crystal & symmetry & method & result \\
\hline
3R delafossite YCuO2 & - & MACE-MPA-0 (machine-learned potential) & cell volume (hexagonal axes) 191.0 Å³; number of formula units Z 3 \\
tetragonal SiC3 & P-4m2 & PET-MAD-S 1.6 (machine-learned potential) & cell volume (Z = 1) 31.82 Å³ \\
Zr4Al & I4/m & LDA & cell volume (10 atoms) 202.9 Å³; volume per atom 20.29 Å³ \\
LaSc3N4 & P-6m2 & r2SCAN & cell volume (8 atoms) 126.0 Å³; volume per atom 15.75 Å³ \\
orthorhombic TiTe & Pnma & PBEsol & cell volume (Z = 4) 164.8 Å³; volume per atom 20.60 Å³ \\
monoclinic In7P4As3 & Cm & PET-OMAD-S (machine-learned potential) & cell volume 743.9 Å³; number of formula units Z 2 \\
ZrTaV2Ge2 & P4mm & SG4 & cell volume 93.96 Å³; number of atoms in the cell 6 \\
rhombohedral Ba2CuO2Br & R-3m & HSE06 & cell volume (hexagonal axes) 470.7 Å³; number of atoms in the cell 18; volume per atom 26.15 Å³ \\
rhombohedral MgTiN2 & R-3m & r2SCAN & cell volume (hexagonal axes) 117.2 Å³; number of formula units Z 3 \\
rhombohedral MnSc3Se6 & R3 & r2SCAN & cell volume (hexagonal axes) 705.9 Å³; number of formula units Z 3 \\
Na2LaTlI6 & R3 & r2SCAN & cell volume (hexagonal axes) 1303 Å³; number of formula units Z 3 \\
monoclinic SnSiO4 & C2 & LDA & cell volume 399.4 Å³; number of formula units Z 4; volume per atom 16.64 Å³ \\